DFT results

According to r2SCAN meta-GGA, Y5In2O2 (space group Imma, #74) has a shear modulus μ of 35 GPa and an E of 91 GPa.
At the r2SCAN meta-GGA level, ZnSc2O4 (space group Fd-3m, #227) shows a shear modulus μ of 80.2 GPa, an E of 207 GPa, a Poisson's ratio (μ) of 0.29, a theoretical density of 4.38 g/cc, a bulk modulus of 165 GPa and a universal anisotropy index A^U of 0.22.
According to r2SCAN meta-GGA, Ba2Pt6GeB (space group R-3m) has a shear modulus μ of 28.1 GPa, an E of 78.6 GPa, a Poisson's ratio (μ) of 0.40, a theoretical density of 13.1 g/cc, a bulk modulus of 122 GPa and a universal anisotropy index A^U of 1.0.
At the r2SCAN+rVV10 level, Ba2MnTe3 (space group Pnma, #62) shows a shear modulus μ of 18.3 GPa, an E of 46.5 GPa, a Poisson's ratio (μ) of 0.27, a theoretical density of 5.43 g/cc, a bulk modulus of 33.4 GPa and a universal anisotropy index A^U of 0.24.
At the r2SCAN meta-GGA level, Zr2Ti3Nb2 (space group C2/m) shows a shear modulus μ of 18.7 GPa, an E of 52.9 GPa, a Poisson's ratio (μ) of 0.42, a theoretical density of 6.33 g/cc, a bulk modulus of 106 GPa and a universal anisotropy index A^U of 3.0.
At the r2SCAN+U level, low-temperature clinopyroxene LiVSi2O6 shows a shear modulus μ of 75.5 GPa, an E of 182 GPa, a Poisson's ratio (μ) of 0.21, a theoretical density of 3.38 g/cc, a bulk modulus of 99.6 GPa and a universal anisotropy index A^U of 0.45.
According to r2SCAN+rVV10, C2H10CdCl4N2 (space group P2_1/c, #14) has a shear modulus μ of 9.0 GPa, an E of 24.4 GPa, a Poisson's ratio (μ) of 0.36, a theoretical density of 2.31 g/cc, a bulk modulus of 29.2 GPa and a universal anisotropy index A^U of 0.27.
At the r2SCAN+rVV10 level, Ba4SnAs4 (space group P4_2/nmc, #137) shows a shear modulus μ of 19.3 GPa, an E of 49.7 GPa, a Poisson's ratio (μ) of 0.29, a theoretical density of 5.10 g/cc, a bulk modulus of 39.6 GPa and a universal anisotropy index A^U of 0.35.
According to r2SCAN+rVV10, La3ScS6 (space group R-3, #148) has a shear modulus μ of 18 GPa and an E of 50 GPa.
At the r2SCAN meta-GGA level, Ga5P3Te3 (space group Pmm2, #25) shows a shear modulus μ of 37 GPa and an E of 90 GPa.
At the r2SCAN meta-GGA level, Ba2Pd2In (space group Cmmm) shows a shear modulus μ of 18.8 GPa, an E of 49.2 GPa, a Poisson's ratio (μ) of 0.31, a theoretical density of 6.78 g/cc, a bulk modulus of 42.1 GPa and a universal anisotropy index A^U of 0.49.
According to r2SCAN meta-GGA, FeRh2Cd (space group Fm-3m, #225) has a shear modulus μ of 69 GPa and an E of 184 GPa.